Simulation summary

formula & symmetry & method & remark & result \\
\hline
cubic LuNi4Au & F-43m, #216 & hybrid DFT (HSE06) & - & conventional cell volume (Z = 4) 323.9 Å³; volume per atom 13.49 Å³ \\
InGaS2 & I222 & DFT (PBE) & - & volume of the conventional unit cell 385.5 Å³; number of formula units Z 4 \\
rhombohedral Na2TaNbO6 & R3, #146 & r2SCAN+rVV10 & - & unit cell volume (hexagonal axes, 30 atoms) 353.1 Å³ \\
ScZr2Te4 & C2/m & DFT (r2SCAN) & - & cell volume 391.6 Å³; number of atoms in the cell 14 \\
cubic Li & Fm-3m, #225 & DFT (PBE) & - & unit cell volume 80.88 Å³; number of atoms in the cell 4 \\
monoclinic CoPtAl2 & P21, #4 & DFT (PBEsol) & - & unit cell volume (8 atoms) 105.8 Å³ \\
chalcopyrite-type BeSiP2 & - & hybrid DFT (HSE06) & - & volume of the unit cell (16 atoms) 264.4 Å³; volume per atom 16.53 Å³ \\
hexagonal LiAuC2 & P-6m2, #187 & MS2 & - & conventional cell volume (Z = 1) 64.25 Å³ \\
BaPo & Fm-3m & r2SCAN+rVV10 & - & unit cell volume (8 atoms) 365.7 Å³ \\
monoclinic Li2Ba2Cd3Sn3 & Cm, #8 & DFT (PBEsol) & doubtful: the k-mesh, or the interpolation on it, may be too coarse & cell volume (Z = 2) 536.7 Å³ \\
Y2Rh3Al9 & Cmcm & DFT (r2SCAN) & - & volume of the conventional unit cell (56 atoms) 926.8 Å³ \\
orthorhombic Ba2ScBiPb2O9 & Cmmm, #65 & SevenNet-0+D3(BJ) (machine-learned potential) & - & unit cell volume (30 atoms) 455.7 Å³ \\
cubic Au2Sb & Fm-3m, #225 & OFR2 & - & cell volume 270.8 Å³; number of formula units Z 4 \\
orthorhombic TiFeP & Pnma, #62 & DFT (r2SCAN) & - & unit cell volume 151.0 Å³; number of atoms in the cell 12; volume per atom 12.58 Å³ \\
monoclinic Na2InIrS4 & P2/m, #10 & DFT (r2SCAN) & - & unit cell volume 155.0 Å³; number of atoms in the cell 8 \\
rhombohedral LiNbCl6 & R-3, #148 & SevenNet-l3i5 (machine-learned potential) & - & unit-cell volume (hexagonal axes, Z = 3) 623.2 Å³ \\
monoclinic HfTiO4 & P21/m, #11 & SevenNet-l3i5 (machine-learned potential) & doubtful: it relaxed to a cell whose proportions differ from the given one's by over 8% & volume of the unit cell 132.2 Å³; number of atoms in the cell 12; volume per atom 11.02 Å³ \\
18R-ZnS & R3m, #160 & Stillinger-Weber (force field) & - & unit cell volume (hexagonal axes) 710.9 Å³; number of formula units Z 18; volume per atom 19.75 Å³ \\
monoclinic CsBiCuTe3 & P21/m, #11 & r2SCAN+rVV10 & - & cell volume 439.4 Å³; number of formula units Z 2 \\
orthorhombic YBO3 & P212121, #19 & DFT (r2SCAN) & - & unit-cell volume (20 atoms) 204.2 Å³; volume per atom 10.21 Å³ \\
tetragonal MgZnPt2S4 & P-4m2, #115 & r2SCAN+rVV10 & - & volume of the conventional unit cell 157.6 Å³; number of formula units Z 1; volume per atom 19.70 Å³ \\
orthorhombic InGaSe2 & I222, #23 & PET-OMat-S (machine-learned potential) & - & conventional cell volume 427.3 Å³; number of formula units Z 4 \\
trigonal NaBaLaBr6 & P3, #143 & AM05 & - & conventional cell volume 274.9 Å³; number of atoms in the cell 9 \\
ScHfCuAl3 & R-3m & DFT (r2SCAN) & - & unit cell volume (hexagonal axes, 36 atoms) 601.9 Å³ \\